Simulation summary

- tetragonal Pd₉Al₂Sn (space group P4/mmm): r²SCAN convex hull distance ΔE_hull 40 meV/atom, cohesive energy of the solid 4.51 eV per atom, DOS at the Fermi level 0.71 per eV per atom, γ_band 20.2 mJ/(mol K²), D_calc 10.41 g/cm3, formation enthalpy with spin-orbit coupling -0.558 eV per atom
- orthorhombic TiTa₂C₃ (space group Immm): r²SCAN heat capacity per unit mass at 300 K 0.249 kJ/(kg K), electronic specific heat Cel 1.2 J/(mol K)
- Pd17Se15 (space group Pm-3m): r²SCAN convex hull distance ΔE_hull 0.0 meV/atom, cohesive energy of the solid 3.74 eV per atom, DOS at the Fermi level 0.43 per eV per atom, γ_band 32.0 mJ/(mol K²), D_calc 8.13 g/cm3 [experimental value: Sommerfeld coefficient 22.02 mJ/(mol K²) (polycrystal, heat capacity), density 8.3 g/cm³ (palladseite, measured specific gravity, synthetic)]
- orthorhombic HfWMn (space group Imma): r²SCAN convex hull distance ΔE_hull 64 meV/atom, cohesive energy of the solid 5.97 eV per atom, DOS at the Fermi level 0.45 per eV per atom, γ_band 3.21 mJ/(mol K²), D_calc 14.02 g/cm3, formation enthalpy with spin-orbit coupling -0.112 eV per atom
- tetragonal Pt₃Ni₄Cu (space group I4/mmm), at 15 GPa: PBEsol+DMFT Sommerfeld coefficient γ 46.192 mJ/(mol K²)
- hexagonal LaRu (space group P6₃/mmc), (112̄0)-oriented surface, 4.9 Å film: PBEsol+DMFT Sommerfeld coefficient γ 4.178 mJ/(mol K²)
- rhombohedral Rb₄PbBr₆ (space group R3̄c): r²SCAN+rVV10 S_vib(50 K) 143 J/(mol K), S_vib(100 K) 298 J/(mol K), S_vib(200 K) 477 J/(mol K), S_vib(298 K) 585 J/(mol K), S_vib(600 K) 776 J/(mol K), S_vib(1000 K) 915 J/(mol K)
- tetragonal Ga₂GeTe (space group I4̄2d): r²SCAN+rVV10 S_vib(50 K) 21.2 J/(mol K), S_vib(100 K) 56.8 J/(mol K), S_vib(200 K) 111.6 J/(mol K), S_vib(298 K) 148.4 J/(mol K), S_vib(600 K) 216.0 J/(mol K), S_vib(1000 K) 266.4 J/(mol K)
- triclinic FeCo₇Ir₂ (space group P1̄): r²SCAN convex hull distance ΔE_hull 52 meV/atom, cohesive energy of the solid 5.20 eV per atom, DOS at the Fermi level 0.66 per eV per atom, γ_band 15.5 mJ/(mol K²), D_calc 11.93 g/cm3, formation enthalpy with spin-orbit coupling 0.002 eV per atom
- trigonal SrYPd₂Ga₂ (space group P3̄m1): r²SCAN convex hull distance ΔE_hull 24 meV/atom, cohesive energy of the solid 4.11 eV per atom, DOS at the Fermi level 0.59 per eV per atom, γ_band 8.34 mJ/(mol K²), D_calc 6.59 g/cm3
- Sc2CrSi2 (space group C2/m): r²SCAN convex hull distance ΔE_hull 40 meV/atom, cohesive energy of the solid 4.84 eV per atom, DOS at the Fermi level 0.49 per eV per atom, γ_band 5.80 mJ/(mol K²), D_calc 3.75 g/cm3
- YNi2Si2 (space group I4/mmm): PBEsol frequency of the lowest Γ-point optical mode (negative values denote imaginary frequencies) 139.0 cm-1, isotropically averaged linear thermal expansion coefficient (TEC) at 300 K 9.653 ppm/K, average Grüneisen parameter at 300 K 1.670, heat capacity Cp at 300 K 114.40 J/(mol K), standard entropy at 298.15 K 133.05 J/(mol K)